DFT results

## thulium telluride (Tm$_{2}$Te$_{3}$) in Fddd
r2SCAN+rVV10 results
single-crystal elastic constant C11: 63.6 GPa
single-crystal elastic constant C12: 17.2 GPa
single-crystal elastic constant C13: 26.6 GPa
single-crystal elastic constant C22: 90.4 GPa
single-crystal elastic constant C23: 14.0 GPa
single-crystal elastic constant C33: 78.3 GPa

## magnesium titanium nitride (MgTiN$_{2}$) in I-42d
DFT (r2SCAN) results
heat of formation: -1.5 eV/atom

## magnesium cadmium selenide (MgCd$_{2}$Se$_{3}$) in Imm2, n-type carriers
r2SCAN+SOC results
S (900 K, doping 1e+18 cm⁻³): -401 uV/K
S (900 K, doping 1e+19 cm⁻³): -212 uV/K
S (900 K, doping 1e+20 cm⁻³): -75 uV/K

## Ga$_{2}$MgTe$_{2}$Se$_{2}$ in C2
r2SCAN+rVV10 results
calculated density: 4.80 g/cm³
cohesive energy of the solid: 3.35 eV/atom

## indium scandium aluminum nitride (InSc$_{2}$Al$_{4}$N$_{7}$) in R3m, -1% (0001) biaxial strain
BEEF-vdW results
theoretical direct band gap: 1.622 eV

## SrIrZn2 in R3m, -3% biaxial strain in the (0001) plane
DFT (PBEsol) results
electronic density of states near the Fermi level (within about 0.2 eV): 0.428 states/eV per atom
average Fermi velocity: 4.147 10⁵ m/s
strain energy: 28.19 meV/atom
average in-plane normal stress (+ tensile, − compressive): -6.995 GPa

## strontium iridium palladium germanide (Sr$_{2}$IrPd$_{3}$Ge$_{4}$) in P-4m2
DFT (r2SCAN) results
absorptive part of the interband relative permittivity at 3 eV: 5.3
absorptive part of the interband relative permittivity at 5 eV: 6.5

## V$_{6}$MoRu intermetallic in Amm2
DFT (r2SCAN) results
real part ε$_{1}$ of the complex permittivity for 633 nm light: -3.2
imaginary part of the dielectric function at 633 nm: 31